First-principles data

Compound & Symmetry & Theory & CIE 1976 lightness & CIE 1976 a* coordinate & Color parameter b* & CIELAB chroma \\
\hline
hexagonal SrLaNi₈B₂ & P6/mmm & DFT-r2SCAN & 81 & -4 & 7 & 8 \\
tetragonal ordered LaCu₂Ga₁.₅Al₀.₅ & P4̄m2 & DFT-r2SCAN & 77 & -1 & 3 & 3 \\
GaAlBi2 & R3m & r²SCAN+rVV10 & 70 & 3 & 2 & 3 \\
tetragonal Ti₃Fe₂In & P4/mmm & DFT-r2SCAN & 77 & 1 & 4 & 5 \\